Simulation summary

r²SCAN run on La2O2(O2) [C2/m] finished: highest polar longitudinal optical phonon frequency = 531 1/cm
r²SCAN+U and HSE06 run on AgMoF6 [P-1] finished: highest polar longitudinal optical phonon frequency = 720 1/cm